DFT results

| compound | functional | remark | result |
|---|---|---|---|
| fcc Ag(110)/anti-bixbyite Mg3P2(110), lattice match 2 | r2SCAN+rVV10 | this method failed a lab check: work of separation | interfacial work of separation 1.51 J/m^2 |
| orthorhombic CaTiO3(010)/scheelite-type SrZnF4(001) | r2SCAN+rVV10 | - | interfacial work of separation 1.55 J/m^2; shortest nearest-neighbor distance across the interface 1.96 Å; interfacial dipole energy -1.29 eV |
| Fm-3m TaN(100) on Pca21 HfO2(100) | r2SCAN+rVV10 | this method failed a lab check: work of separation | interfacial work of separation 2.46 J/m^2 |
| trigonal SrMg2Bi2(10-11)/orthorhombic Te2SO7(010) | r2SCAN+rVV10 | - | interfacial work of separation 0.322 J/m^2; shortest nearest-neighbor distance across the interface 2.04 Å; interfacial dipole energy -0.925 eV |
| cubic CdTe(110)/monoclinic LaVO4(001) | r2SCAN+rVV10 | - | interfacial work of separation 0.514 J/m^2; shortest nearest-neighbor distance across the interface 2.31 Å; interfacial dipole energy 0.179 eV |
| hexagonal CuI(10-10)/tetragonal Sm2O2Te(102) | r2SCAN+rVV10 | - | interfacial work of separation 0.55 J/m^2; shortest nearest-neighbor distance across the interface 1.90 Å; interfacial dipole energy 1.24 eV |
| monoclinic Bi2In4S9(001)/tetragonal Ga2AsP(100) [zincblende (110)] | r2SCAN+rVV10 | - | interfacial work of separation 1.04 J/m^2; shortest nearest-neighbor distance across the interface 2.30 Å; interfacial dipole energy 0.05 eV |
| cubic CeO2(111)/cubic Li2S(111) | r2SCAN+rVV10 | - | interfacial work of separation 1.41 J/m^2; shortest nearest-neighbor distance across the interface 1.82 Å; interfacial dipole energy 0.828 eV |
| Fm-3m CoSi2(110) on P6222 NbSi2(10-10), fit 2 | r2SCAN+rVV10 | - | interfacial work of separation 3.23 J/m^2; shortest nearest-neighbor distance across the interface 2.32 Å; contact potential difference Φ(CoSi2) − Φ(NbSi2) 1.37 eV |
| monoclinic InGa3N4(010) [wurtzite (11-20)]/cubic MgS(100) | r2SCAN+rVV10 | - | interfacial work of separation 0.54 J/m^2; shortest nearest-neighbor distance across the interface 2.24 Å; interfacial dipole energy 0.27 eV |
| I41/amd YSi2(001) on Pm-3m HoRh(110) | r2SCAN+rVV10 | - | interfacial work of separation 2.97 J/m^2; shortest nearest-neighbor distance across the interface 2.28 Å; contact potential difference Φ(YSi2) − Φ(HoRh) 0.742 eV |
| I4/mcm CuAl2(110) on Pm-3m TbMg(110), fit 2 | r2SCAN+rVV10 | - | interfacial work of separation 2.37 J/m^2; shortest nearest-neighbor distance across the interface 2.68 Å; contact potential difference Φ(CuAl2) − Φ(TbMg) 0.767 eV |